## Hf₂TiPd intermetallic [P4/mmm]
DFT (r2SCAN) results
volume: 19 Å³ per atom

## potassium actinium hafnium sulfide K₃Ac₃HfS₈ [R3̄m]
r2SCAN+rVV10 results
mean Bader charge (K): 0.82 e
mean Bader charge (Ac): 2.06 e
mean Bader charge (Hf): 2.29 e
mean Bader charge (S): -1.37 e

## C₁₂H₁₂Dy₂N₂O₁₆ [P1̄]
r2SCAN+rVV10 results
elastic constant (C24): 7.4 GPa
elastic constant (C25): -15.4 GPa
elastic constant (C26): -13.9 GPa
elastic constant (C34): 2.0 GPa
elastic constant (C35): -19.5 GPa
elastic constant (C36): 9.6 GPa

## In₄P₆N₁₂S [Cm]
DFT (r2SCAN) results
elastic constant (C46): 1.6 GPa

## zinc-blende AlAs [F-43m], carriers: electrons
PBEsol, with the gap widened to HSE06's results
electronic permittivity with the gap widened to HSE06's: 8.4
static permittivity with the gap widened to HSE06's: 10.4

## CrVO4-type iron phosphate
hybrid DFT (HSE06) results
magnetic moment: 0.0 μB per atom

## AuAl intermetallic [P2₁/m], uniaxial strain ∥ [001]: +0.5%
mBEEF results
density of states within about 0.2 eV of the Fermi level: 0.226 states/eV per atom

## La₂MgPt₂Al₃ intermetallic [Cm]
DFT (r2SCAN) results
unscreened plasma energy of free electrons: 3.32 eV
least unscreened plasma energy over polarisations: 2.76 eV
lowest plasmon: 13.24 eV
plasmonic quality −ε1/ε2 at 633 nm: 0.16
sunlight absorbed by an opaque piece: 42 %
daylight through a 10 nm film: 26 %

## hexagonal Nb₂AlC(0001)/cubic SrMnO₃(111) interface
r2SCAN+rVV10 results
remark: this method failed a lab check: work of separation
work of separation: 3.93 J/m²

## lithium magnesium vanadium nitride Li₂₃Mg₆V₃N₁₆ [I4̄3m]
DFT (r2SCAN) results
density: 2.39 g/cm³
energy above competing phases: 94 meV/atom
cohesive energy: 3.65 eV/atom
states at Fermi level: 0.20 per eV per atom

## RhPtZn₆ intermetallic [Fmmm]
DFT (r2SCAN) results
width of hyperbolic range: 0.00 eV
mean interband ε2 from 800 to 2500 nm: 37

## Cs₂Na₃LiAsP [Pm]
DFT (r2SCAN) results
remark: without LO-TO splitting
highest zone-center phonon: 305 cm⁻¹

## lithium magnesium bromide Li₂MgBr₄ [Cmmm], vacancy on the Mg sublattice
hybrid DFT (HSE06) results
transition level above valence band (+2/+1): 0.65 eV
transition level below conduction band (+2/+1): 5.15 eV

## InSnO₂F [P4mm]
r2SCAN+rVV10 and r2SCAN results
electron Frohlich coupling: 2.13
electron polaron binding: 99 meV
electron polaron mass: 0.62 m_e
hole Frohlich coupling: 4.68
hole polaron binding: 224 meV
mean longitudinal polar phonon: 45 meV

## WRh₂Pt₄ intermetallic [C2/m]
DFT (r2SCAN) results
states at the Fermi level: 0.77 per eV per atom

## barium manganese sulfide Ba₃Mn₂S₆ [I4/mmm]
PET-OMat-S (machine-learned potential) results
formation energy: -1.4 eV per atom